{"compound": "cubic VSi", "space_group": "P2₁3", "method": "PBEsol+DMFT", "electronic specific-heat coefficient γ [mJ/(mol K²)]": 2.776}
{"compound": "tetragonal Pd₇InBi₂P₂", "space_group": "I4/mmm", "method": "r2SCAN", "energy above the convex hull [meV per atom]": 65, "atomization energy per atom [eV per atom]": 3.96, "density of states at the Fermi level [per eV per atom]": 0.29, "band value of the electronic specific heat coefficient [mJ/(mol K²)]": 8.3, "crystallographic density Dx [g/cm³]": 9.70, "DFT+SOC formation energy [eV per atom]": -0.410}
{"compound": "amorphous Ti₀.₄₂Ta₀.₄Si₀.₁₁Ba₀.₀₇O₂.₁₃", "method": "r²SCAN+rVV10", "remark": "a learned potential made the glass", "S_vib at T = 300 K [k_B per atom]": 2.26, "zero-point vibrational energy (ZPVE) [meV per atom]": 75.4}
{"compound": "amorphous Si₀.₆₅N₀.₂₅H₀.₁ (ρ = 2.596 g/cm³)", "method": "r²SCAN+rVV10", "remark": "a learned potential made the glass", "S_vib at T = 300 K [k_B per atom]": 1.72, "zero-point vibrational energy (ZPVE) [meV per atom]": 97.4}
{"compound": "AuIrO4", "space_group": "R-3m", "method": "PET-MAD, harmonic, on a structure that the potential relaxed and DFT didn't", "ω_upper/ω_lower of the lowest phonon gap (MLIP, 1 if none)": 1.1, "zero-point energy from a machine-learned potential [meV per atom]": 66.8, "vibrational entropy at 298 K from a machine-learning potential [J/(mol K)]": 121.8}
{"compound": "monoclinic Ca₂B₂O₅ (calcium pyroborate)", "space_group": "P2₁/c", "lab value": "standard entropy = 145.1 J/(mol K) (298 K)", "method": "r2SCAN", "vibrational entropy at 50 K [J/(mol K)]": 6.3, "vibrational entropy at 100 K [J/(mol K)]": 31.5, "vibrational entropy at 200 K [J/(mol K)]": 90.9, "vibrational entropy at 298 K [J/(mol K)]": 142.2, "vibrational entropy at 600 K [J/(mol K)]": 260.1, "vibrational entropy at 1000 K [J/(mol K)]": 362.7}
{"compound": "tetragonal Cr₄IrCoSi₂", "space_group": "P4̄m2", "method": "PBEsol+DMFT", "electronic specific-heat coefficient γ [mJ/(mol K²)]": 61.384}
{"compound": "tetragonal Ca₂YAg₃", "space_group": "P4/mmm", "method": "r2SCAN", "energy above the convex hull [meV per atom]": 21, "atomization energy per atom [eV per atom]": 3.11, "density of states at the Fermi level [per eV per atom]": 0.70, "band value of the electronic specific heat coefficient [mJ/(mol K²)]": 9.90, "crystallographic density Dx [g/cm³]": 5.53}
{"compound": "SrLaON", "space_group": "R3m", "method": "r2SCAN", "vibrational entropy at 50 K [J/(mol K)]": 9.6, "vibrational entropy at 100 K [J/(mol K)]": 34.8, "vibrational entropy at 200 K [J/(mol K)]": 81.6, "vibrational entropy at 298 K [J/(mol K)]": 115.6, "vibrational entropy at 600 K [J/(mol K)]": 181.2, "vibrational entropy at 1000 K [J/(mol K)]": 231.2}
{"compound": "CuAl:Co (2 Co_Cu per 10 Cu sites)", "method": "r2SCAN", "(V_compound − V_elements)/V_elements [%]": -1.70, "formation enthalpy [eV/atom]": -0.280, "energy relative to competing phases [eV/atom]": 0.020}
{"compound": "tetragonal Ta₃WMo₂", "space_group": "P4/mmm", "method": "PBEsol+DMFT", "electronic specific-heat coefficient γ [mJ/(mol K²)]": 9.570}
{"compound": "tetragonal Ir₂Co₃(110) slab", "space_group": "I4/mmm", "system": "d_slab = 3.7 Å", "method": "PBEsol+DMFT", "electronic specific-heat coefficient γ [mJ/(mol K²)]": 156.60}
{"compound": "rhombohedral Th₂Al₂Se", "space_group": "R3̄m", "method": "r²SCAN+rVV10", "energy above the convex hull [meV per atom]": 0.0, "atomization energy per atom [eV per atom]": 5.57, "density of states at the Fermi level [per eV per atom]": 0.40, "band value of the electronic specific heat coefficient [mJ/(mol K²)]": 4.70, "crystallographic density Dx [g/cm³]": 8.00, "DFT+SOC formation energy [eV per atom]": -0.994}
{"compound": "rhombohedral Y₃Ag₄SnS₈", "space_group": "R3̄m", "method": "r2SCAN", "energy above the convex hull [meV per atom]": 43, "atomization energy per atom [eV per atom]": 4.39, "density of states at the Fermi level [per eV per atom]": 0.09, "band value of the electronic specific heat coefficient [mJ/(mol K²)]": 3.5, "crystallographic density Dx [g/cm³]": 5.25, "DFT+SOC formation energy [eV per atom]": -1.220}
{"compound": "rhombohedral LaCuO₃", "system": "-0.5% (0001) biaxial strain", "method": "PBEsol+DMFT", "electronic specific-heat coefficient γ [mJ/(mol K²)]": 3.635}
{"compound": "tetragonal Nb₂ZnIn", "space_group": "I4/mmm", "method": "r2SCAN", "energy above the convex hull [meV per atom]": 48, "atomization energy per atom [eV per atom]": 4.29, "density of states at the Fermi level [per eV per atom]": 0.35, "band value of the electronic specific heat coefficient [mJ/(mol K²)]": 3.32, "crystallographic density Dx [g/cm³]": 8.60}
{"compound": "cubic Ti₄FeCo", "space_group": "F4̄3m", "system": "double counting: fixed, bands: r2scan, kelvin: 600", "method": "r²SCAN+DMFT at 600 K with a fixed double counting", "spectral weight on magnetic ions normalised to the total at the poorer edge of the DMFT energy gap, assigned 0 if there is no gap or a broad band sets it [%]": 0.00, "electronic heat capacity coefficient by DMFT [mJ/(mol K²)]": 23.4}
{"compound": "hexagonal V₂AlN", "space_group": "P6₃/mmc", "method": "PBEsol+DMFT", "electronic specific-heat coefficient γ [mJ/(mol K²)]": 7.504}
{"compound": "orthorhombic Ca₂CuO₃ (dicalcium cuprate)", "space_group": "Immm", "lab value": "density = 4.28 g/cm³ (single crystal, directly measured density)", "method": "r2SCAN", "theoretical density at a temperature of 300 K [g/cm³]": 4.21, "static bulk modulus B0 [GPa]": 120, "B(0 K) [GPa]": 116, "B(300 K) [GPa]": 114, "isobaric heat capacity at 300 K [J/(mol K)]": 126.6, "specific heat (300 K) [kJ/(kg K)]": 0.661}
{"compound": "amorphous Zr₀.₄₅Sc₀.₂₉Ta₀.₁₉Mg₀.₀₇O₁.₈₈", "method": "r²SCAN+rVV10", "remark": "a learned potential made the glass", "S_vib at T = 300 K [k_B per atom]": 2.23, "zero-point vibrational energy (ZPVE) [meV per atom]": 69.7}
{"compound": "tetragonal Ru₄AlGe₃", "space_group": "P4/mmm", "method": "r2SCAN", "energy above the convex hull [meV per atom]": 20, "atomization energy per atom [eV per atom]": 5.43, "density of states at the Fermi level [per eV per atom]": 0.20, "band value of the electronic specific heat coefficient [mJ/(mol K²)]": 3.76, "crystallographic density Dx [g/cm³]": 9.99}
{"compound": "CeAgAl3", "space_group": "I4mm", "method": "r2SCAN", "energy above the convex hull [meV per atom]": 0.0, "atomization energy per atom [eV per atom]": 3.95, "density of states at the Fermi level [per eV per atom]": 0.29, "band value of the electronic specific heat coefficient [mJ/(mol K²)]": 3.45, "crystallographic density Dx [g/cm³]": 5.30}
{"compound": "orthorhombic LiCrAsO", "space_group": "Pmma", "method": "r2SCAN", "energy above the convex hull [meV per atom]": 220, "atomization energy per atom [eV per atom]": 3.93, "density of states at the Fermi level [per eV per atom]": 0.10, "band value of the electronic specific heat coefficient [mJ/(mol K²)]": 0.96, "crystallographic density Dx [g/cm³]": 4.40}
{"compound": "orthorhombic Ca₂MgSbAs", "space_group": "Cmc2₁", "method": "r²SCAN+rVV10", "vibrational entropy at 50 K [J/(mol K)]": 18.0, "vibrational entropy at 100 K [J/(mol K)]": 59.5, "vibrational entropy at 200 K [J/(mol K)]": 127.0, "vibrational entropy at 298 K [J/(mol K)]": 172.5, "vibrational entropy at 600 K [J/(mol K)]": 257.5, "vibrational entropy at 1000 K [J/(mol K)]": 320.5}
{"compound": "orthorhombic CsAuS", "space_group": "Cmcm", "method": "r²SCAN+rVV10", "vibrational entropy at 50 K [J/(mol K)]": 37.2, "vibrational entropy at 100 K [J/(mol K)]": 71.4, "vibrational entropy at 200 K [J/(mol K)]": 114.6, "vibrational entropy at 298 K [J/(mol K)]": 142.2, "vibrational entropy at 600 K [J/(mol K)]": 193.2, "vibrational entropy at 1000 K [J/(mol K)]": 231.0}
{"compound": "tetragonal SrMg₂Rh₂", "space_group": "P4/mbm", "method": "PBEsol+DMFT", "electronic specific-heat coefficient γ [mJ/(mol K²)]": 3.180}
{"compound": "monoclinic YFe₃Al₉", "space_group": "C2/m", "method": "PBEsol+DMFT at 600 K with a fixed double counting", "spectral weight on magnetic ions normalised to the total at the poorer edge of the DMFT energy gap, assigned 0 if there is no gap or a broad band sets it [%]": 0.00, "electronic heat capacity coefficient by DMFT [mJ/(mol K²)]": 84.1}
{"compound": "rhombohedral Ti₂SbS", "space_group": "R3m", "method": "r2SCAN", "energy above the convex hull [meV per atom]": 112, "atomization energy per atom [eV per atom]": 4.71, "density of states at the Fermi level [per eV per atom]": 0.65, "band value of the electronic specific heat coefficient [mJ/(mol K²)]": 6.12, "crystallographic density Dx [g/cm³]": 5.83, "DFT+SOC formation energy [eV per atom]": -0.997}
{"compound": "tetragonal Mg₂ZrGa", "space_group": "P4/mmm", "method": "r2SCAN", "energy above the convex hull [meV per atom]": 72, "atomization energy per atom [eV per atom]": 3.28, "density of states at the Fermi level [per eV per atom]": 0.42, "band value of the electronic specific heat coefficient [mJ/(mol K²)]": 3.92, "crystallographic density Dx [g/cm³]": 4.47}
{"compound": "Pt3Ni2Au", "space_group": "P4/mmm", "system": "at 5 GPa", "method": "PBEsol+DMFT", "electronic specific-heat coefficient γ [mJ/(mol K²)]": 37.686}
{"compound": "monoclinic SiTe₂ (silicon ditelluride)", "space_group": "P2₁/c", "method": "r²SCAN, harmonic, at constant volume", "Cv (r2SCAN, harmonic, T = 298 K) [J/(mol K)]": 69.0}
{"compound": "monoclinic Mo₂NiPd₈", "space_group": "C2/m", "method": "r2SCAN", "energy above the convex hull [meV per atom]": 54, "atomization energy per atom [eV per atom]": 4.46, "density of states at the Fermi level [per eV per atom]": 0.81, "band value of the electronic specific heat coefficient [mJ/(mol K²)]": 21.0, "crystallographic density Dx [g/cm³]": 11.36}